DFT results

Crystal & Space group & System & Method & Remark & Result \\
\hline
C$_{10}$H$_{20}$CaN$_2$O$_8$S$_2$ & P$\bar{1}$ & - & r2SCAN+rVV10 & - & maximum phonon frequency 3428 cm-1; highest long-wavelength LO phonon frequency ω$_{LO}$ 3428 cm-1; phonon band centre 1136 cm-1; Debye temp. (from avg. phonon frequency) 2179 K; largest gap in the vibrational density of states (VDOS) 1341 cm-1; zero-point energy 211.2 meV atom⁻¹ \\
BaMg$_2$P$_2$(10$\bar{1}$1) surface & P$\bar{3}$m1 & Mg-terminated, with P beneath & r2SCAN+rVV10 & - & surface energy γ 0.6 J m⁻² \\
hexagonal YAlO3 & P63/mmc & - & an estimate of Ce³⁺'s light (r2SCAN+U ΔSCF and a learned potential's force constants) & - & estimated Stokes shift for trivalent cerium 0.15 eV; estimated FWHM of each of the two Ce³⁺ emission bands at 300 K 168 meV \\
EuAgSeF & P4/nmm & uniaxial strain ∥ [110]: +2% & DFT-PBEsol & without LO-TO splitting & highest Γ-point phonon frequency 275 cm-1 \\